{"formula": "CuLa3O2Se3", "sg": "Pnma", "xc": "r2SCAN", "effective electron mass in the b direction [m₀]": 0.50, "a-axis electron effective mass [m₀]": 5.8, "conduction-band effective mass along c [m₀]": 7.7}
{"formula": "ZnGeS3O12", "sg": "R3c", "xc": "r2SCAN", "conduction-band effective mass parallel to the ab plane [m₀]": 0.56, "conduction-band effective mass along c [m₀]": 0.36}
{"formula": "RuFrCl6", "sg": "R-3m", "xc": "r2SCAN+rVV10", "conduction-band effective mass parallel to the ab plane [m₀]": 1.6, "conduction-band effective mass along c [m₀]": 2.8}
{"formula": "caesium tetrafluorobromate", "sg": "Immm", "xc": "r2SCAN", "conduction-band effective mass along c [m₀]": 4.8, "a-axis electron effective mass [m₀]": 6.2, "effective electron mass in the b direction [m₀]": 8.0}